Calculated properties

(130)-oriented Ti4N surface (Cmmm, orthorhombic); r²SCAN+rVV10; workfunction 3.92 eV